Simulation summary

In the lab, Ti (P63/mmc) shows a Sommerfeld coefficient of 3.32 mJ/(mol K²) (hcp).
Task: estimate the PBEsol+DMFT result for α-titanium (Ti).
Answer: electronic heat capacity coefficient γ 2.669 mJ/(mol K²)

Q: What does PBEsol+DMFT give for intermetallic Co₈Pt (I4/mmm) (+0.5% [110] uniaxial strain)?
A: The electronic heat capacity coefficient γ is 113.76 mJ/(mol K²).

Task: estimate the PBEsol+DMFT result for copper bromide (CuBr₃) (C2/m).
Answer: electronic heat capacity coefficient γ 11.504 mJ/(mol K²)

Q: What does PBEsol+DMFT give for the (010) face of lithium nickel oxide (Li₂NiO₃) (C2/m) (12.6 Å slab)?
A: The electronic heat capacity coefficient γ is 17.286 mJ/(mol K²).

Task: estimate the PBEsol+DMFT result for CCr₄P₃ (C2) (pressurized to 8 GPa).
Answer: electronic heat capacity coefficient γ 15.208 mJ/(mol K²)

Task: estimate the PBEsol+DMFT result for the (100) face of scandium cobalt silicide (Sc₂Co₂Si) (Immm) (3.8 Å slab).
Answer: electronic heat capacity coefficient γ 12.610 mJ/(mol K²)

Task: estimate the PBEsol+DMFT result for a (111) thin film of nickel zinc nitride (Ni₆Zn₂N) (thickness ≈ 12 Å, indices referred to the ordered cell).
Answer: electronic heat capacity coefficient γ 17.235 mJ/(mol K²)

Task: estimate the PBEsol+DMFT result for the (100) face of intermetallic CoPdNi (C2/m) (10.6 Å slab).
Answer: electronic heat capacity coefficient γ 117.72 mJ/(mol K²)

Task: estimate the PBEsol+DMFT result for the (100) surface of Zr2MoGe2 (P4/mbm) (6.8 Å film).
Answer: electronic heat capacity coefficient γ 13.185 mJ/(mol K²)

Task: estimate the PBEsol+DMFT result for intermetallic Hf₂FeCo₆ (C2/m) (+3% biaxial strain parallel to (010)).
Answer: electronic heat capacity coefficient γ 113.94 mJ/(mol K²)

Task: estimate the PBEsol+DMFT result for CoNi3Ag2 (P3m1).
Answer: electronic heat capacity coefficient γ 75.06 mJ/(mol K²)

Q: What does PBEsol+DMFT give for ruthenium palladium silicide (RuPdSi) (F4̄3m)?
A: The electronic heat capacity coefficient γ is 6.219 mJ/(mol K²).